Calculated properties

orthorhombic dilithium imide (space group Pmmn, No. 59) was studied in r2SCAN+D3, where its cell volume equals 62.64 Å³, its number of atoms in the cell equals 8 and its volume per atom equals 7.830 Å³.
Within GFN1-xTB (tight binding), orthorhombic Nb16CuPt (space group Cmmm, No. 65) is found to have a volume of the unit cell of 663.1 Å³ and a number of atoms in the cell of 36.
Cd3HgS2Se2 (space group R3m) was studied in Stillinger-Weber (force field), where its conventional cell volume (hexagonal axes) equals 630.9 Å³, its number of formula units Z equals 3 and its volume per atom equals 26.29 Å³.
Within r2SCAN+rVV10, hexagonal Pr3TiBi5 (space group P63/mcm, No. 193) is found to have a volume of the conventional unit cell (18 atoms) of 519.8 Å³.
tetragonal MgHgSiS4 (space group I-4, No. 82) was studied in DFT-r2SCAN, where its volume of the unit cell (14 atoms) equals 319.5 Å³ and its volume per atom equals 22.82 Å³.
tetragonal Cd2HgSeTe2 (space group I-4m2, No. 119) was studied in PBEsol+D3, where its cell volume V equals 382.8 Å³, its number of atoms in the cell equals 12 and its volume per atom equals 31.90 Å³.
Within DFT-r2SCAN, tetragonal LiFeTeBr (space group P4/nmm, No. 129) is found to have a conventional cell volume (8 atoms) of 212.3 Å³.
monoclinic Y5Ta2O12 (space group C2/m, No. 12) was studied in r2SCAN+D3(BJ)-ATM, where its cell volume V (Z = 2) equals 506.3 Å³.
Within DFT-r2SCAN, hexagonal GeNbS2 (space group P-6m2, No. 187) is found to have a volume of the unit cell (Z = 1) of 75.72 Å³.
trigonal Nb2GeSn (space group P3m1, No. 156) was studied in PET-OMat-S (machine-learned potential), where its cell volume V equals 168.1 Å³, its number of atoms in the cell equals 8 and its volume per atom equals 21.01 Å³.
Within r2SCAN+D4, tetragonal La2Rh2CdH5 (space group P4/mbm, No. 127) is found to have a unit cell volume of 272.2 Å³ and a number of atoms in the cell of 20.
Within DFT (LDA), orthorhombic Ni2Zn (space group Immm, No. 71) is found to have a unit cell volume (6 atoms) of 64.47 Å³.
trigonal Pt2SSeTe2 (space group P3m1, No. 156) was studied in optB88-vdW, where its volume of the unit cell equals 137.1 Å³ and its number of atoms in the cell equals 6.
Mn2C (space group Pnnm) was studied in DFT-HSE06 (remark: doubtful), where its cell volume equals 66.48 Å³ and its number of atoms in the cell equals 6.
AgIn3As2Se2 (space group P-4m2) was studied in DFT-PBEsol, where its unit cell volume (Z = 1) equals 222.2 Å³.
orthorhombic BeHg3STe3 (space group Pmm2, No. 25) was studied in PET-OMAD-S (machine-learned potential), where its unit-cell volume equals 226.0 Å³, its number of formula units Z equals 1 and its volume per atom equals 28.25 Å³.
Within PET-OMat-S (machine-learned potential), orthorhombic In4P3As (space group Amm2, No. 38) is found to have a conventional cell volume (16 atoms) of 435.6 Å³.
Within DFT-HSE06, triclinic MgGaInSe2STe (space group P1, No. 1) is found to have a conventional cell volume of 196.2 Å³ and a number of formula units Z of 1.
Within DFT-r2SCAN, ZrPdAg (space group I4mm) is found to have a unit cell volume (Z = 2) of 107.8 Å³.
monoclinic Hg3ZnS4 (space group Cm, No. 8) was studied in Stillinger-Weber (force field), where its volume of the conventional unit cell equals 379.2 Å³ and its number of formula units Z equals 2.
Within DFT-r2SCAN, tetragonal Ca2MgCu3Ga4 (space group P-4m2, No. 115) is found to have a conventional cell volume of 184.3 Å³, a number of formula units Z of 1 and a volume per atom of 18.43 Å³.
monoclinic Mg2NbN3 (space group C2/c, No. 15) was studied in MS1, where its cell volume V equals 294.1 Å³ and its number of formula units Z equals 4.
Within MS1, Mg6PdIn2 (space group P-62m) is found to have a cell volume V of 191.4 Å³ and a number of atoms in the cell of 9.
tetragonal ZnMn4Se2Te3 (space group I-4m2, No. 119) was studied in DFT-PBEsol, where its unit cell volume equals 546.5 Å³ and its number of formula units Z equals 2.